Simulation summary

[PBEsol] TlMoCl4 (C2/m): W (frontier d-orbital bandwidth) = 1.43 eV, largest hopping integral in the frontier d bands = 0.497 eV, variation in orbital energy among the frontier d orbitals = 0.12 eV